DFT results

rutile titania in P4_2/mnm, tetragonal
functional: LDA
volume of the conventional unit cell (Z = 2): 60.63 Å³

orthorhombic cadmium cobalt fluoride (CdCo2F6) in Immm, orthorhombic
functional: r2SCAN+rVV10
unit cell volume (18 atoms): 198.2 Å³